First-principles data

MnFe2Pd intermetallic (space group I4/mmm) was studied in MACE-MPA-0 (machine-learned potential) (remark: not the ground state; doubtful: it relaxed to a cell whose proportions differ from the given one's by over 8%), where its unit-cell volume (Z = 2) equals 104.1 Å³.

IrCo4 (space group I4/m) was studied in DFT-PBEsol, where its unit-cell volume (10 atoms) equals 110.6 Å³.

NiAu (space group Pm-3m) was studied in MACE-MPA-0 (machine-learned potential), where its unit-cell volume equals 28.96 Å³ and its number of formula units Z equals 1.

W3Au (space group Pm-3n) was studied in HISS, where its unit-cell volume (8 atoms) equals 126.6 Å³.

Within DFT-HSE06, La7Ti8Sb8AsO48 (space group P3) is found to have a unit-cell volume of 975.6 Å³ and a number of atoms in the cell of 72.

Fe5Co3Pt2 intermetallic (space group P4/mmm) was studied in MACE-MPA-0 (machine-learned potential), where its unit-cell volume equals 126.5 Å³ and its number of formula units Z equals 1.

C6H11I3N2O (space group P2_1/c) was studied in DFT-HSE06, where its unit-cell volume (Z = 4) equals 1480 Å³ and its volume per atom equals 16.09 Å³.

ScSbSe2Te (space group P2/m) was studied in PBE+D3(BJ), where its unit-cell volume (10 atoms) equals 266.8 Å³ and its volume per atom equals 26.68 Å³.

Within SevenNet-0 (machine-learned potential), BaAuLiGe2 (space group I-4m2) is found to have a unit-cell volume (Z = 2) of 227.6 Å³ and a volume per atom of 22.76 Å³.

RuWCN (space group Pmn2_1) was studied in DFT-r2SCAN, where its unit-cell volume (Z = 2) equals 82.03 Å³ and its volume per atom equals 10.25 Å³.

Within DFT-r2SCAN, SrBPO5 (space group P3121) is found to have a unit-cell volume (24 atoms) of 278.4 Å³ and a volume per atom of 11.60 Å³.

Sn3Se4Te2 (space group P3m1) was studied in rev-vdW-DF2, where its unit-cell volume (Z = 1) equals 256.3 Å³.

rhombohedral Sb (space group R-3m) was studied in DFT-r2SCAN, where its unit-cell volume (hexagonal axes) equals 188.6 Å³ and its number of atoms in the cell equals 6.

tetragonal double perovskite Sr2GaSbO6 was studied in r2SCAN+U, where its unit-cell volume (20 atoms) equals 244.0 Å³.

calcium manganese oxide (CaMn8O16) (space group Pc) was studied in r2SCAN+U, where its unit-cell volume (50 atoms) equals 541.5 Å³.

Within DFT-r2SCAN, CaLuRu2B4 (space group Pmc21) is found to have a unit-cell volume (Z = 2) of 193.6 Å³.